Simulation summary

With PBEsol+DMFT, we obtain for Ta3FeNi in No. 65 (1/1 superlattice) a Sommerfeld coefficient of 25.090 mJ/(mol K²).

Calculations on Sc3Fe2Au in No. 123 with PBEsol+DMFT yield a Sommerfeld coefficient of 12.096 mJ/(mol K²).

With r2SCAN, we obtain for Mn3As2 in No. 12 a hull distance of 31 meV atom⁻¹, a cohesion energy of 3.48 eV atom⁻¹, a N(E_F) of 0.30 per eV per atom, a γ_band of 3.50 mJ/(mol K²) and a crystallographic density D_x of 6.12 g/cm^3.

Calculations on RbMo3Se3 in P63/m with PBEsol+DMFT yield a Sommerfeld coefficient of 2.107 mJ/(mol K²).